Ca2CrO3Br in P4/nmm, #129
functional: MGGAC
remark: not the ground state
hole eff. mass (directional harmonic avg.): 3.520 m₀
largest atomic spin magnetic moment: 2.783 μ_B

SnB2O3F2 in P31m, #157
functional: EV93
hole eff. mass (directional harmonic avg.): 1.596 m₀

CsRbH4As2 in Pm, #6
functional: PBEsol+D3(BJ)
hole eff. mass (directional harmonic avg.): 0.541 m₀

Na2TlPTe4 in I-42m, #121
functional: DFT-PBEsol
remark: doubtful: it relaxed to a cell whose proportions differ from the given one's by over 8%
hole eff. mass (directional harmonic avg.): 0.549 m₀

Cs2Ca2H2Cl3F in Cmcm
functional: TM
remark: doubtful
hole eff. mass (directional harmonic avg.): 1.763 m₀

C14H12Cl6Si2 in P-1, +1.5% biaxial strain in the (001) plane, other dimensions held
functional: r2SCAN+D3(BJ)
remark: doubtful
hole eff. mass (directional harmonic avg.): 4.766 m₀

InAl2P2N in Imm2, #44
functional: DFT-r2SCAN
remark: doubtful
hole eff. mass (directional harmonic avg.): 0.330 m₀

cubic sodium metatantalate in Pm-3m, #221
functional: LDA (VWN)
remark: doubtful
hole eff. mass (directional harmonic avg.): 1.612 m₀

LaSH in P-6m2, #187, at 6 GPa
functional: DFT (LDA)
hole eff. mass (directional harmonic avg.): 0.377 m₀

ordered Al0.8Ga0.2As in I-4, #82
functional: DFT-PBEsol
hole eff. mass (directional harmonic avg.): 0.204 m₀
Hill-averaged shear modulus GH: 40.04 GPa
Young's modulus (Voigt–Reuss–Hill average): 101.3 GPa
ν (Hill average): 0.265
Vickers hardness HV from an empirical formula: 6.047 GPa

CaBiAsO6 in P312
functional: revTPSS
hole eff. mass (directional harmonic avg.): 4.054 m₀

LuCuO2 in R-3m
functional: N12
remark: doubtful
hole eff. mass (directional harmonic avg.): 2.055 m₀

Y4Se3S3 in Pmc21
functional: DFT-r2SCAN
hole eff. mass (directional harmonic avg.): 0.930 m₀

Ga5Al3Se5S3 in P3m1, #156, at 6 GPa
functional: DFT (LDA)
hole eff. mass (directional harmonic avg.): 0.340 m₀

Al3Ga3S6TeSe2 in Cm, +3% biaxial strain in the (001) plane
functional: DFT-PBEsol
hole eff. mass (directional harmonic avg.): 0.837 m₀
E_strained − E_unstrained: 8.757 meV per atom
mean biaxial stress (tension positive): 2.049 GPa

CsCrSb2S7 in C2
functional: OFR2
hole eff. mass (directional harmonic avg.): 3.898 m₀
largest atomic spin magnetic moment: 2.874 μ_B

RbTlIn2I3Cl in Pm, #6
functional: DFT-PBEsol
hole eff. mass (directional harmonic avg.): 0.340 m₀
Hill-averaged shear modulus GH: 4.99 GPa
Young's modulus (Voigt–Reuss–Hill average): 13.27 GPa
maximum zone-centre vibrational frequency of the computational cell: 118.3 cm-1
ν (Hill average): 0.329
vL (polycrystal): 2.005 km/s

Nb2WO8 in Cm, #8
functional: DFT-PBEsol
remark: doubtful: two programs disagree under PBEsol
hole eff. mass (directional harmonic avg.): 2.118 m₀

BeCd3Se4 in I-42m, #121
functional: DFT-PBEsol
hole eff. mass (directional harmonic avg.): 0.232 m₀
Hill-averaged shear modulus GH: 21.13 GPa
Young's modulus (Voigt–Reuss–Hill average): 56.51 GPa
elastic stiffness c11: 76.20 GPa
elastic stiffness c12: 49.00 GPa

K2HfH2F4 in Amm2, #38
functional: DFT-HSE06
remark: doubtful
hole eff. mass (directional harmonic avg.): 2.711 m₀

RbPaF6 in Cmme, #67, at 5 GPa
functional: rVV10
remark: doubtful: two programs disagree under rVV10
hole eff. mass (directional harmonic avg.): 4.529 m₀

CsAlSi in P-6m2, #187
functional: rSCAN
hole eff. mass (directional harmonic avg.): 0.561 m₀

CaMg5Se6 in C2/m, #12, -0.8% biaxial strain in the (100) plane
functional: r2SCAN-L
hole eff. mass (directional harmonic avg.): 0.448 m₀
E_strained − E_unstrained: 1.213 meV per atom
mean biaxial stress (tension positive): -1.089 GPa

Tl5Br4I in I4/mmm
functional: DFT-PBEsol
hole eff. mass (directional harmonic avg.): 0.325 m₀

Cd2Al3GaSe8 in C2, #5
functional: SCAN
hole eff. mass (directional harmonic avg.): 0.482 m₀

Y2InAlS6 in R3, #146
functional: DFT (LDA)
hole eff. mass (directional harmonic avg.): 0.497 m₀

rhombohedral elemental sulfur
functional: rev-vdW-DF2
hole eff. mass (directional harmonic avg.): 2.178 m₀

Y6MoO12 in R-3
functional: r2SCAN+D3(BJ)
hole eff. mass (directional harmonic avg.): 2.161 m₀

Pb5GeO8 in P-1, #2
functional: rev-vdW-DF2
remark: doubtful
hole eff. mass (directional harmonic avg.): 1.922 m₀

RbMgNaTe2 in I-4m2, #119
functional: WC
hole eff. mass (directional harmonic avg.): 0.768 m₀

Rb3SeO4H in P-43m, #215
functional: r2SCAN+D4
hole eff. mass (directional harmonic avg.): 1.001 m₀

SrAuO2 in C2/m, #12
functional: DFT-PBEsol
remark: doubtful
hole eff. mass (directional harmonic avg.): 1.367 m₀